First-principles data

PBEsol predicts that CaCu2O4 in I41/a has a unit cell volume (Z = 4) of 304.8 Å³.

r2SCAN+rVV10 gives GdGe30LiSe8Te24 in Cm a unit cell volume of 3387 Å³, a number of formula units Z of 2 and a volume per atom of 26.46 Å³.

r2SCAN predicts that Ru$_{2}$V$_{2}$Y in I4/mmm has a unit cell volume of 175.8 Å³ and a number of formula units Z of 2.

r2SCAN gives V$_{2}$W in Fd$\bar{3}$m a unit cell volume (24 atoms) of 337.4 Å³.

r2SCAN predicts that Be$_{2}$K$_{3}$F$_{8}$ in R$\bar{3}$m has a unit cell volume (hexagonal axes) of 542.1 Å³, a number of formula units Z of 3 and a volume per atom of 13.90 Å³.

LDA predicts that ZnLi$_{3}$ in Fm$\bar{3}$m has a unit cell volume (Z = 4) of 237.4 Å³.

vdW-DF-cx predicts that lithium tetrabromozincate (Li$_{2}$ZnBr$_{4}$) in P$\bar{4}$2m has a unit cell volume (7 atoms) of 191.7 Å³.

CHGNet 0.3.0 (machine-learned potential) gives SnPb$_{4}$S$_{2}$Se$_{3}$ in R$\bar{3}$m a unit cell volume (hexagonal axes) of 853.3 Å³ and a number of formula units Z of 3.

LDA gives SnGe2Si5 in Cm a unit cell volume of 344.7 Å³ and a number of atoms in the cell of 16.

HSE06 predicts that PbNa$_{2}$I$_{4}$ in Imma has a unit cell volume of 1091 Å³ and a number of atoms in the cell of 28.

MACE-MPA-0 (machine-learned potential) gives BiMg$_{2}$K$_{3}$O$_{6}$ in C2/m a unit cell volume (24 atoms) of 344.6 Å³ and a volume per atom of 14.36 Å³.

r2SCAN+rVV10 predicts that CdCu$_{2}$SiS$_{4}$ in Pc has a unit cell volume of 302.8 Å³, a number of atoms in the cell of 16 and a volume per atom of 18.92 Å³.